Computed values

Al2Ag2GeO6 (space group C2/m, no. 12) by r²SCAN → shear modulus 44.3 GPa, Young's modulus 120 GPa, Poisson ratio 0.35, density 5.56 g/cm³, hydrostatic bulk modulus 136 GPa, universal anisotropy index 19
SiO2 (space group C2/m) by r²SCAN → calculated band gap 6.43 eV; vs measured: SiO2 (phase not stated): band gap = 9.0 eV (indirect)
Ni2Pt5Zn (space group Pbam) by r²SCAN → field gradient Vzz (Ni) 3.88 ×10²¹ V/m², quadrupole coupling size (Ni) 15.2 MHz, highest NQR line (Ni) 7.99 MHz, field gradient Vzz (Zn) -2.79 ×10²¹ V/m², field gradient's asymmetry (Zn) 0.35
Al3IrMg3Si2 (space group P-62m, no. 189) by r²SCAN → field gradient Vzz (Mg) -0.92 ×10²¹ V/m², field gradient's asymmetry (Mg) 0.23, quadrupole coupling size (Mg) 4.43 MHz, highest NQR line (Mg) 1.32 MHz, field gradient Vzz (Al) 1.36 ×10²¹ V/m², field gradient's asymmetry (Al) 0.43
InGa4AlSb6 (space group Pmm2) by vdW-DF (remark: doubtful: it includes the strain energy of another functional's geometry) → formation energy -0.16 eV per atom
AgCa2F6 (space group P-1, no. 2) by r²SCAN → mean Bader basin volume (Ag) 15.1 Å³, mean Bader basin volume (Ca) 11.4 Å³, mean Bader basin volume (F) 14.1 Å³
zinc blende gallium phosphide (space group F-43m, no. 216), n-type carriers by HSE06+SOC → highest power factor over relaxation time (with a coefficient of at least 100 microvolt per K, 600 K) 57 ×10¹⁰ W/(m K² s)
NaCd2AlO4 (space group I-42m) by HSE → calculated least direct gap 3.14 eV, calculated band gap with spin-orbit coupling 2.79 eV
C20H28S4 (space group P-1) by r2SCAN+rVV10 shifted to the HSE06 gap → calculated onset above band gap 0.04 eV, onset of direct absorption at 10 per μm 3.18 eV, direct absorption at 589 nm 0.00 per μm, efficiency of an ideal solar cell 0.5 μm thick by direct absorption 10.8 %
HgAuAgLi2Hf (space group Pc, no. 7), SL with (m, n) = (2, 2) by PET-MAD-S 1.6 (machine-learned potential) → volume 17.9 Å³ per atom
RuLiCl6 (space group C2/m, no. 12) by HSE → calculated least direct gap 1.59 eV
MgAg6Ga4 (space group P-6m2) by r²SCAN → states at the Fermi level 0.30 per eV per atom
magnesium hexafluorosilicate (space group P312, no. 149) by r²SCAN → electronic permittivity by r2SCAN 1.98
Ru3Co5Mg4 (space group P-6m2, no. 187) by r²SCAN → magnetic moment 0.71 μB per atom
Fe3MnTe4 (space group Cm, no. 8) by r2SCAN+U and HSE06 (remark: signs depend on the cell's orientation) → piezoelectric stress coefficient (e31) 0.11 C/m², piezoelectric stress coefficient (e32) -0.05 C/m², piezoelectric stress coefficient (e33) 0.00 C/m², piezoelectric stress coefficient (e35) -0.03 C/m²
LaFe4Cm3O12 (space group Pm, no. 6) by r2SCAN+U → electrons per atom (filled shells, Cm 6d) 1.2, band centre from the valence band top (filled shells, Cm 6d) -3.17 eV, electrons per atom (filled shells, Cm 5f) 7.1, band centre from the valence band top (filled shells, Cm 5f) -0.89 eV, electrons per atom (filled shells, O 2p) 5.0, band centre from the valence band top (filled shells, O 2p) -2.60 eV
SnY2Sb (space group Cmcm, no. 63) by r2SCAN+rVV10 → nearest neighbours (Y–Sb) 2.98 Å, nearest neighbours (Sn–Sn) 3.08 Å
Ni4Pd3Co (space group P4/mmm, no. 123) by r²SCAN → density of states within about 0.2 eV of the Fermi level 1.122 states/eV per atom, spin polarisation near the Fermi level -73.24 %, largest spin moment on one atom 2.074 μB
Au2Ti (space group I4/mmm, no. 139), (110) facet, top layer Au2Ti, then Au2Ti by r²SCAN → moment within spheres of topmost atoms (Ti) 0.94 μB
alpha-neodymium metaborate, 600 K by r²SCAN → frequency below which heat is carried in 100 nm grains (50%) 147 cm-1, frequency below which heat is carried in 100 nm grains (90%) 833 cm-1
AuAgCs4Br2 (space group I4/mmm, no. 139) by r2SCAN+SOC → valence spin splitting 0.00 meV, valence spin splitting coefficient α 0.00 eV Å, conduction spin splitting 0.00 meV, conduction spin splitting coefficient α 0.00 eV Å
film of R-3m Sr3V2O8(0001) on P6_3/mmc WSe2(0001) by r2SCAN+rVV10 → work of separation 0.38 J/m², shortest distance across 3.32 Å, interface dipole -0.45 eV
UO2 (space group Fm-3m) by PBE+D3 → spin moment of U 1.66 μB; vs measured: ordered moment = 1.8 μB (fluorite, for U, 0 K)
CdYLa6 (space group Fm-3m, no. 225) by GGA-PBEsol → density 6.78 g/cm³, energy above competing phases 29 meV/atom, states at Fermi level 1.16 per eV per atom
bismuth scandate (space group R3c, no. 161) by r²SCAN → largest Pockels coefficient 14.9 pm/V, largest n3r 186 pm/V, largest n3r over the permittivity along the field 6.20 pm/V
zircon-type thulium phosphate by SCAN (remark: 4f levels left out) → calculated band gap 6.93 eV
Ga2Au12Ag5 (space group C2/m, no. 12) by r²SCAN → resistivity times mean free path along worst axis 20.1 ×10⁻¹⁶ Ω m²
L12 Pd3Ti, Ga_Ti, 1/8 substitution by r²SCAN → lattice constant a 3.896 Å, mean distance from the doped site to its 12 nearest neighbours 2.771 Å, change in volume per atom -0.129 %
VMgTeO6 (space group P-31c, no. 163) by HSE → calculated least direct gap 2.90 eV, calculated band gap with spin-orbit coupling 2.71 eV
Rh2Ag5F12 (space group C2/m, no. 12) by r²SCAN → energy above hull 56 meV/atom, cohesive energy 3.33 eV/atom, density 5.85 g/cm³
SrBa2As4 (space group Fdd2, no. 43), Se_As, site multiplicity 16, Wyckoff letter b, coordinates 0.09, 0.33, 1.0 by r2SCAN+rVV10 with HSE06 band edges → zero phonon line (electron capture at charge +1) 0.70 eV, relaxation energy (electron capture at charge +1) 0.53 eV, mean phonon energy (electron capture at charge +1) 13 meV, lower bound on the Huang Rhys factor (electron capture at charge +1) 41.4, classical barrier to nonradiative capture (electron capture at charge +1) 0.01 eV
WVCrO6 (space group P-31c, no. 163) by r2SCAN+U → electrons per atom (filled shells, O 2p) 4.9, band centre from the valence band top (filled shells, O 2p) -4.35 eV